First-principles data

According to r2SCAN+rVV10, CdSnGeAsP (P1) has a ρ_calc of 5.28 g/cm^3, a decomposition energy ΔEd (compound minus competing phases) of 38 meV atom⁻¹ and a cohesive energy Ec of 3.19 eV/atom.

At the r2SCAN+rVV10 level, barium hafnium sulfide (P6₃/mmc) shows a ρ_calc of 5.48 g/cm^3 and a cohesive energy Ec of 5.73 eV/atom.

At the DFT-r2SCAN level, Mn₂NiAl (I-4m2) shows a ρ_calc of 6.42 g/cm^3.

At the DFT-r2SCAN level, Ba3RuOH6 (P4/mbm) shows a ρ_calc of 5.60 g/cm^3, a decomposition energy ΔEd (compound minus competing phases) of 396 meV atom⁻¹, a cohesive energy Ec of 3.31 eV/atom and a total density of states (TDOS) at EF of 0.19 per eV per atom.

At the r2SCAN+rVV10 level, amorphous Al₃₂.₁Hf₅.₅Zr₄.₆O₃₆.₄N₂₁.₄ (remark: a learned potential made the glass) shows a density d of 4.48 g/cm^3.

According to DFT-r2SCAN, LaAlSi2 (P3m1) has a ρ_calc of 4.20 g/cm^3, a decomposition energy ΔEd (compound minus competing phases) of 98 meV atom⁻¹, a cohesive energy Ec of 4.68 eV/atom and a total density of states (TDOS) at EF of 0.33 per eV per atom.

Measurements on Cu3AsS4 (Pmn21) find a density of 4.45 g/cm³ (enargite, natural mineral). At the DFT-r2SCAN level, enargite Cu₃AsS₄ shows a ρ_calc of 4.52 g/cm^3, a decomposition energy ΔEd (compound minus competing phases) of 24 meV atom⁻¹ and a cohesive energy Ec of 3.58 eV/atom.

Experiment gives TiSi2 (Fddd) a density of 4.13 g/cm³ (orthorhombic, X-ray density). At the DFT-r2SCAN level, C54 titanium disilicide shows a ρ_calc of 4.12 g/cm^3, a decomposition energy ΔEd (compound minus competing phases) of 23 meV atom⁻¹, a cohesive energy Ec of 5.20 eV/atom and a total density of states (TDOS) at EF of 0.35 per eV per atom.

According to r2SCAN+rVV10, amorphous indium-arsenic-selenium (5 at.% In, 32 at.% As and 63 at.% Se) (remark: a learned potential made the glass) has a density d of 4.52 g/cm^3.

At the DFT-r2SCAN level, AgMgGaSe₃ (C222₁) shows a ρ_calc of 4.80 g/cm^3, a decomposition energy ΔEd (compound minus competing phases) of 9 meV atom⁻¹ and a cohesive energy Ec of 3.34 eV/atom.

According to r2SCAN+rVV10, ScAlSe₃ (C2/m) (no spin) has a ρ_calc of 4.09 g/cm^3 and a cohesive energy Ec of 4.67 eV/atom.

According to r2SCAN+rVV10, amorphous Hf₁₅.₈Y₁₃.₆La₅.₅Al₁.₈O₆₃.₂ (remark: a learned potential made the glass) has a volumetric mass density of 7.104 g/cm^3, an elastic modulus (E) of 121 GPa, a ⟨CN_cation⟩ of 6.29, an average distance between bonded atoms of 2.235 Å and an energy of formation of -3.77 eV/atom.

According to r2SCAN+U, AgCoF₆ (P-1) has a ρ_calc of 4.45 g/cm^3 and a decomposition energy ΔEd (compound minus competing phases) of 15 meV atom⁻¹.

At the r2SCAN+rVV10 level, K3TlF6 (P21/c) shows a ρ_calc of 4.04 g/cm^3, a decomposition energy ΔEd (compound minus competing phases) of 13 meV atom⁻¹ and a cohesive energy Ec of 3.72 eV/atom.

At the DFT-r2SCAN level, VP2O7 (P-1) shows a ρ_calc of 2.98 g/cm^3, a decomposition energy ΔEd (compound minus competing phases) of -14 meV atom⁻¹ and a cohesive energy Ec of 5.57 eV/atom.

According to r2SCAN+rVV10, amorphous Hf42Ti31Ta27 oxide (remark: a learned potential made the glass) has a density d of 7.49 g/cm^3.